Ru2WAl in P4/mmm | r²SCAN | compression modulus: 273 GPa
MoFe2Ni in P4/mmm | r²SCAN with spin–orbit coupling | m_orb(Fe) for M ∥ a: 0.037 μB | m_orb(Ni) for M ∥ a: 0.032 μB
Hf2BSe in R-3m | r²SCAN (remark: metallic, and in good metals electrons carry most of the heat) | bulk-to-shear modulus ratio: 1.37 | compressional wave velocity: 5.04 km s⁻¹ | shear sound velocity: 3.06 km s⁻¹ | vm: 3.39 km s⁻¹ | T_Debye: 392 K | minimum lattice thermal conductivity: 0.94 W/(m K)
V3Ru3Pt2 in Pmmm | r²SCAN | V 3d projected DOS at the Fermi level (states/eV per V atom): 0.74 | Ru 4d projected DOS at the Fermi level (states/eV per Ru atom): 0.57 | Pt 5d projected DOS at the Fermi level (states/eV per Pt atom): 0.18
Mg(10-10)/NaH(100) | r²SCAN+rVV10 | shortest interfacial contact distance: 2.07 angstrom | potential step due to the interface dipole: 1.87 eV
Hf2Se3S in Pmn21, at 600 K | r²SCAN+rVV10 | frequency at 50% cumulative lattice thermal conductivity: 36 cm-1 | frequency at 90% cumulative lattice thermal conductivity: 96 cm-1
Rb2Rh2US6 in C2/m | r²SCAN | NN Rh–S separation: 2.41 angstrom | NN U–S separation: 2.68 angstrom | NN Rb–S separation: 3.25 angstrom
RbMg4Bi2As in P4/mmm | HSE06 | calculated band-gap energy: 0.97 eV
Ba2PtAu6Zn in C2/m | r²SCAN | Re εr at 633 nm wavelength: -0.59 | imaginary part of the dielectric function at 633 nm: 13
Co3O2F4 in P21/c | r²SCAN+U | phonon cutoff frequency: 772 cm-1 | highest Γ-point LO phonon wavenumber: 765 cm-1 | average phonon wavenumber: 314 cm-1 | Debye temperature θD from the average phonon frequency: 602 K | largest phonon DOS gap: 145 cm-1 | E_ZPE: 58.4 meV atom⁻¹
Ba6InGaO10 in I-42m, (001) in-plane biaxial strain of +3% | CHGNet 0.3.0 (machine-learned potential) | softest optical mode frequency at q = 0 (negative if unstable): -66.51 cm-1
amorphous Zr0.62Ti0.27Y0.11Ox | r²SCAN (remark: a learned potential made the glass) | static relative permittivity εr: 23.780
La3Cu3In in Cmcm | r²SCAN | density of states at the Fermi level: 0.87 per eV per atom
Ba2Sc2O5 in P4/mmm, at 9 gigapascals | PET-OMat-S (machine-learned potential) | atomic volume: 15.0 Å³ per atom
RbNa2Sn2Cl7 in Imm2 | r²SCAN+rVV10 shifted to the HSE06 gap | calculated onset–gap separation (E_onset − E_gap): 0.00 eV | direct absorption edge (α = 10 μm⁻¹): 3.10 eV | direct optical absorption coefficient α at λ = 589 nm: 0.00 per μm | η_max of an ideal 0.5 μm thick solar cell (direct transitions only): 11.3 %
Y4Au3Sn in Pmm2 | r²SCAN | density of states at the Fermi level: 0.65 per eV per atom
Li2WO4 in R-3, start: r²SCAN | G0W0@r²SCAN | minimum direct gap from r²SCAN-based G₀W₀: 8.12 eV | Eg,dir − Eg (G0W0 on r2SCAN): 0.00 eV
In0.3125Ga0.6875As0.3125Sb0.6875/GaSb on GaSb(001) | HSE06 with spin–orbit coupling | barrier height for holes going from In0.3125Ga0.6875As0.3125Sb0.6875 to GaSb: -0.100 eV | calculated bandgap of GaSb: 0.589 eV
Ti5N2 in C2/c | r²SCAN | lightness (L*): 76 | a* coordinate in CIELAB color space: -2 | CIELAB b*: 1 | CIELAB chroma: 2
AuGeTe in Pca21 | r²SCAN | atomic volume: 23.6 Å³ per atom
LiTlMnI4 in I-4 | HSE06 | calculated minimum vertical gap between the valence and conduction bands: 3.81 eV | calculated band gap in the presence of spin-orbit coupling: 3.30 eV
Ti5Fe4Pt in P4/mmm | r²SCAN | magnetic moment: 0.22 Bohr magnetons per atom
AgMgAlF6 in P-31c | r²SCAN | bulk-to-shear modulus ratio: 2.90 | compressional wave velocity: 4.75 km s⁻¹ | shear sound velocity: 2.31 km s⁻¹ | vm: 2.59 km s⁻¹ | T_Debye: 329 K | minimum lattice thermal conductivity: 0.95 W/(m K)
gadolinium oxide chloride in P4/nmm | HSE06 | calculated largest energy gap near the Fermi level: 6.148 eV | calculated highest occupied to lowest unoccupied eigenvalue gap: 6.148 eV | highest spin magnetic moment among all atomic sites: 6.935 μB
Au4Zn2Sn3 in C2/m | r²SCAN | NN Au–Zn separation: 2.60 angstrom | NN Au–Sn separation: 2.79 angstrom
BiCl2F in Immm | r²SCAN+rVV10 | calculated direct gap Eg,dir with spin-orbit coupling included: 2.56 eV
skutterudite rhodium triphosphide | r²SCAN | zz component of the Rh electric-field-gradient tensor in its principal axis system: -3.45 ×10²¹ V/m² | ηQ(Rh): 0.00 | zz component of the P electric-field-gradient tensor in its principal axis system: -6.18 ×10²¹ V/m² | ηQ(P): 0.70
SrPt2SnSi in P4/nmm | r²SCAN | reflectivity at 450 nm: 56 % | reflectivity at 550 nm: 60 % | reflectivity at 633 nm: 63 % | reflectivity at 650 nm: 63 %
Rb2HOBr in P21/m, uniaxial strain ∥ [001]: -1% | PET-MAD-S 1.6+D3(BJ) (machine-learned potential) | atomic volume: 25.4 Å³ per atom
Se8S in P1, temperature: 300 | derived from AMSET without the carriers' screening of phonons (r²SCAN's bands fitted to HSE06's, with spin-orbit coupling), and from the phonons' Boltzmann equation (r²SCAN+rVV10) | ZT_max (p-type, T = 600 K, κph scaled from 300 K): 1.30
Cd2N2SeS5 in P1 | r²SCAN (remark: doubtful: it includes the strain energy of another functional's geometry) | ΔE_mix vs. R-3 CdNSe3 and R-3 CdNS3: -0.874 meV atom⁻¹
RbS3 in P21/c | r²SCAN+rVV10 | atomic volume: 28.8 Å³ per atom